First-principles data

compound & space group & method & result \\
\hline
Hf5Ga2Si3 & R-3m & r²SCAN & volume of the unit cell (hexagonal axes) 592.4 Å³; number of formula units Z 3; volume per atom 19.75 Å³ \\
Rb₂AuSb (rubidium gold antimonide) & No. 63 & PBE & unit-cell volume (Z = 4) 630.2 Å³ \\